crystal; method; remark; valence band discontinuity ΔE_v (positive if higher in the film) [eV]; conduction band discontinuity ΔE_c (positive if higher in the film) [eV]
MgF2(110)/KrF2(101) junction; r2SCAN+rVV10 with HSE06 band edges; -; -0.157; 4.83
Cu3NbS4(110)/Ge(110) junction; r2SCAN+rVV10 with HSE06 band edges; -; -1.58; 0.332
cubic CdSe(110)/BaNb2O6(010) junction; r2SCAN+rVV10 with HSE06 band edges; -; 2.22; -0.73
I41/amd Mg2NF(001) on Pm-3m BaZrO3(100); r2SCAN+rVV10 with HSE06 band edges; -; 1.00; -0.00664
Sr3BiN(110)/Si(110) junction, lattice match 4; r2SCAN+rVV10 with HSE06 band edges; -; 0.256; -0.135
F-43m CdSe(110) on I-42d AgAlTe2(110); r2SCAN+rVV10; not checked against measurements; -0.74; -1.40
AlP(110)/cubic ZnS(110) junction; r2SCAN+rVV10 with HSE06 band edges; -; 0.725; -0.414
Fm-3m RbBr(100) on I-42d ZnSiAs2(100); r2SCAN+rVV10 with HSE06 band edges; -; -1.51; 2.15
Cmc21 Gd3GaO6(110) on Fdd2 Au2O3(010); r2SCAN+rVV10 with HSE06 band edges; 4f levels left out; -0.11; 2.71
P-43m Cu3VS4(110) on P-43m Cu3TaS4(110), fit 2; r2SCAN+rVV10 with HSE06 band edges; -; 0.280; -0.566
ZnRh2O4(110)/BaBiO3(10-1) junction; r2SCAN+rVV10 with HSE06 band edges; -; -0.67; 1.67
t-ZrO2(101)/Cs2SnCl6(111) junction; r2SCAN+rVV10 with HSE06 band edges; -; 0.336; 2.11